First-principles data

formula & symmetry & system & functional & result \\
\hline
LiVO2 & C2/m & at 300 K & r2SCAN+U & third- to second-order force ratio F3/F2 in percent at classical thermal displacements 16; % of heat-carrying phonon scattering from 4ph processes 10; tunnelling contribution as a percentage of thermal conductivity 3 \\
PtLi8O6 & R-3 & (10-11) slab, Li termination above O, from the bulk band edges & DFT (r2SCAN) & surface EA 1.15 eV \\
Ag2GdSi2 & I4/mmm & - & DFT (r2SCAN) & stiffness coefficient c11 170 GPa; stiffness coefficient c12 61.9 GPa; stiffness coefficient c13 74.0 GPa; stiffness coefficient c33 178 GPa; stiffness coefficient c44 72.0 GPa; stiffness coefficient c66 53.9 GPa \\
Sc5Ge3S & P63/mcm & - & DFT (r2SCAN) & highest phonon energy ħω_max 51 meV \\
AuIrS2O8 & C2/m & - & DFT (r2SCAN) & formation energy relative to the convex hull 68 meV per atom; atomisation energy per atom 4.20 eV atom⁻¹; density 5.71 g/cm3; formation energy with SOC -0.939 eV atom⁻¹ \\
Nb4BaO5F & P4/mmm & - & DFT (r2SCAN) & ε″ (interband, 3 eV) 7.4; ε″ (interband, 5 eV) 4.8 \\
Y3Mg & Immm & - & DFT (r2SCAN) & resistivity–mean free path product along the worst axis 27.6 ×10⁻¹⁶ Ω m² \\
BeZn4O5 & Cc & - & DFT (r2SCAN) & E_form -1.87 eV atom⁻¹ \\
zinc-blende ZnS & F-43m & Ag on Zn's site next to a vacancy of S & hybrid DFT (HSE06) & binding energy Eb (positive means attraction) for p-type limit, EF = Ev 0.68 eV; binding energy Eb (positive means attraction) for EF = Ev + Eg/2 1.45 eV; binding energy Eb (positive means attraction) for n-type limit, EF = Ec 0.94 eV; binding energy Eb (positive means attraction) for neutral defects 1.86 eV \\
half-Heusler IrMnSb & F-43m & (100) slab, a half-occupied layer of Ir termination above MnSb & DFT (r2SCAN) & surface energy 1.57 J/m^2 \\
Ga2MgGeN4 & Pmn21 & - & evGW0 from r2SCAN & minimum direct band gap (evGW0) 4.16 eV \\
La3VO6 & Cmc21 & - & r2SCAN+U & root-mean-square displacement of lanthanum atoms along a at 298 K 0.075 Å; La rms displacement from equilibrium along b, ⟨u_b²⟩^(1/2), at 298 K 0.077 Å; root-mean-square displacement of lanthanum along the c axis at 298 K 0.072 Å; root-mean-square displacement of vanadium atoms along a at 298 K 0.086 Å; V rms displacement from equilibrium along b, ⟨u_b²⟩^(1/2), at 298 K 0.077 Å; root-mean-square displacement of vanadium along the c axis at 298 K 0.064 Å \\